| formula | symmetry | method | relative energy E_rel (reference: P-42m structure) [meV per atom] |
|---|---|---|---|
| MgAl2Se4 | R-3m, No. 166 | rev-vdW-DF2 | 7.22 |